First-principles data

1. cubic TbMgCo₄(110) surface in F4̄3m: DFT (r2SCAN) electron work function 3.63 eV
2. CeRu4P12 in Im-3, (110) surface, ending in half a plane of P over Ru2P2: DFT (r2SCAN) electron work function 4.77 eV
3. orthorhombic Pd₂Cu₃Hg₂(010) surface in Cmcm: DFT (r2SCAN) electron work function 4.22 eV
4. orthorhombic LaGeBi(111) surface in Cmcm: DFT (r2SCAN) electron work function 3.64 eV
5. rhombohedral Ho₂Zn₁₇(101̄1) surface in R3̄m, outermost layer Zn, subsurface 2 Zn: DFT (r2SCAN) electron work function 4.18 eV
6. tetragonal La₃SnO₂(110) surface in I4/mmm, outermost layer half a layer of La, subsurface LaSnO₂: DFT (r2SCAN) electron work function 2.04 eV
7. orthorhombic HoNi₄Al(221) surface in Cmmm, without spin polarization: DFT (r2SCAN) electron work function 3.93 eV
8. YZrAs2 in R-3m, (10-11) surface, ending in half a plane of Y over As: DFT (r2SCAN) electron work function 2.60 eV
9. tetragonal Ba₂PdO₂F₂(001) surface in I4/mmm, outermost layer half a layer of F, subsurface Ba: DFT (r2SCAN) electron work function 4.28 eV
10. Zr3Cu in P4/mmm, (001) surface, ending in Zr over Zr and Zr: DFT (r2SCAN) electron work function 3.74 eV
11. orthorhombic KMg₂Au₃(010) surface in Cmcm: DFT (r2SCAN) electron work function 3.65 eV
12. MgTi2C in R-3m, (11-20) surface, 4.6 Å film: hybrid DFT (HSE06) electron work function 3.25 eV
13. tetragonal CuAg₅(100) surface in P4/mmm, outermost layer CuAg₂, subsurface 3 Ag: DFT (r2SCAN) electron work function 4.17 eV
14. tetragonal La₃Ta₂N₆(101) surface in I4/mmm, thickness t = 7.9 Å: DFT (PBEsol) electron work function 2.56 eV
15. monoclinic Ti₁₁Se₄(001) surface in C2/m, outermost layer half a layer of Se, subsurface 2 Ti: DFT (r2SCAN) electron work function 3.97 eV
16. monoclinic Ba₈ZnGa₂(110) surface in C2/m, thickness t = 11.0 Å: DFT (PBEsol) electron work function 2.36 eV
17. orthorhombic Dy₂Ir₂Zn(011) surface in Immm: DFT (r2SCAN) electron work function 3.87 eV
18. omega-phase Zr(112̄0) surface: DFT (r2SCAN) electron work function 4.19 eV; vs lab value: Zr (P63/mmc): work function = 3.9 eV (thermionic emission)
19. Ba2GaSn3 in Cm, (001) surface, ending in Ga over Ba: DFT (r2SCAN) electron work function 3.13 eV
20. monoclinic MnAl₄(021) surface in Cm, outermost layer 2 Al, subsurface MnAl₂: DFT (r2SCAN) electron work function 4.25 eV
21. tetragonal Ta₂WSn(221) surface in P4₂/mmc: DFT (r2SCAN) electron work function 4.07 eV
22. CaCdSn in P-62m, (10-10) surface, ending in CaCdSn over Cd: DFT (r2SCAN) electron work function 3.58 eV
23. tetragonal BaPd₅Sb₄(210) surface in P4/n: DFT (r2SCAN) electron work function 4.26 eV
24. trigonal NaIrS₂(112̄0) surface in P3̄m1, thickness t = 3.6 Å: DFT (r2SCAN) (remark: doubtful) electron work function 4.69 eV